Simulation summary

Within r2SCAN+U, Fe₉Ca₂O₁₃ [C2/m] is found to have a Fe–O nearest-neighbor distance of 1.91 angstrom and a Ca–O nearest-neighbor distance of 2.30 angstrom.
Within DFT (r2SCAN), InZnNb₂ [I4/mmm] is found to have a ⟨q_Bader⟩(Nb) of 0.47 e, a ⟨q_Bader⟩(Zn) of -0.45 e and a ⟨q_Bader⟩(In) of -0.49 e.
Within DFT (r2SCAN), SnTb₂S₅ [Pbam] is found to have a B/G ratio of 1.76, a longitudinal elastic wave velocity (vl) of 5.04 km/s, a shear wave velocity of 2.86 km/s, a Debye velocity of 3.18 km/s, a Debye characteristic temperature of 344 K and a κL,min of 0.79 W m⁻¹ K⁻¹.
Within DFT (r2SCAN), a neutral scandium vacancy defect (VSc) in Gd2S3-type scandium sesquioxide [Pnma] (4c position, (x, y, z) = (0.18, 0.25, 0.2), scandium-rich environment) is found to have a formation energy E_f of 11.94 eV.
Within DFT (r2SCAN), Cu7Ag [I4/mmm] is found to have a compression modulus of 152 GPa.
In the lab, In0.5Al0.5P (alloy, F-43m) shows a smallest direct gap of 2.61 eV (film, 6e+17 carriers per cm³, p-type cladding layer in laser structure, photoreflectance). The neutral oxygen interstitial (Oᵢ) in ordered In₀.₅Al₀.₅P [Pmm2] (calculated in a cell of 24 atoms) was studied in AM05, where its calculated widest DOS gap near the Fermi level EF equals 1.354 eV and its calculated gap between the highest occupied and lowest unoccupied levels equals 1.354 eV.
Within hybrid DFT (HSE06), the (001) surface of Ag2In2Se3S [C2] (ending in Ag over Se, from the bulk band edges) is found to have a surface electron affinity (EA) of 4.82 eV.
A carbon-on-nitrogen substitution (CN) in Hf₂ON₂ [P1] (at (0.5, 0.26, 0.03), Wyckoff 1a) was studied in r2SCAN with HSE06 band edges (remark: further charges may be stable), where its emission FWHM at 300 K for electron capture in charge state 0 equals 0.53 eV.
Within DFT (r2SCAN), AlNiTb [P6̄2m] is found to have a room-temperature resistivity of 47.0 μΩ cm.
ScHf5N5 [C2/m] was studied in DFT (r2SCAN), where its elastic constant C11 equals 434 GPa, its elastic constant C12 equals 164 GPa, its elastic constant C13 equals 126 GPa, its elastic constant C22 equals 395 GPa, its elastic constant C23 equals 154 GPa and its elastic constant C33 equals 443 GPa.
CsBa(CO3)2 [C2/c] was studied in DFT (r2SCAN), where its formation enthalpy equals -1.95 eV atom⁻¹.
Within DFT (r2SCAN), Zn₃Au₄ [Im3̄m] is found to have a reflectance at 450 nm of 79 %, a reflectance at 550 nm of 87 %, a reflectance at 633 nm of 87 % and a reflectance at 650 nm of 86 %.